Calculated properties

VASP (LDA) gives knock-on displacement of Hg in GaP at a strain of −1% a displacement threshold T_d of 11.0 eV, an energy stored in the Frenkel pair of 5.02 eV, a return barrier E_b of 0.145 eV and a relaxation volume of the defect pair of -5.52 Å^3.